DFT results

Crystal	Space group	Theory	Remark	Total magnetic moment [μB per formula unit]
KScTi2O6	Pc	r2SCAN+U	-	0.00
ThCoB4	Cmmm, No. 65	r²SCAN	-	0.00
FePtPdNi5	P4/mmm, No. 123	PBEsol	another spin order may be lower	6.56
YAsS	P4/nmm, No. 129	r2SCAN+rVV10	-	0.00
KMnH3	Pm-3m	PBEsol	other calculations of this phase find no net moment	3.96
C6P2O5	C2, No. 5	r2SCAN+rVV10	-	0.00
Na3Tc2PdAs3	P21/m, No. 11	r²SCAN	the magnetic order is undecided	0.91
Gd2AsO5	P-1	r²SCAN	the magnetic order is undecided	0.00
Mo2Fe3Co	P63/mmc, No. 194	N12	-	3.21
calcite-type FeCO3	-	PBE	not the ground state	0.00
Cr3AlC2	P63/mmc, No. 194	r²SCAN	-	2.33
Sc5Ag	P4/mmm, No. 123	r²SCAN	-	1.15
FeAl(PO4)2	C2, No. 5	r²SCAN	-	0.00
CuNiO2	C2/m, No. 12	PBEsol	doubtful: it relaxed to a cell whose proportions differ from the given one's by over 8%; other calculations of this phase find no net moment	0.96
AlCoRhNi	Pmmm, No. 47	r²SCAN	another spin order may be lower	2.70
Ba2MgTaO6	Fm-3m	r²SCAN	-	1.0
monoclinic CaSi2O5	-	HSE06	-	0.00
LaCrTeO6	P-31c	SCAN	other calculations of this phase find no net moment	3.00
YTiInGa	F-43m, No. 216	HSE06	not the ground state	1.89
TcMnAs	Ama2	r²SCAN	-	3.85
Mn2FeNi9	Cmmm, No. 65	PBE	another spin order may be lower	14.94
LaMnC	P4/nmm, No. 129	r2SCAN+rVV10	the magnetic order is undecided	1.7
GeAs2O7	C2, No. 5	r2SCAN+rVV10	-	0.00
TiCr2MnO8	Cm	r²SCAN	another spin order may be lower	7.00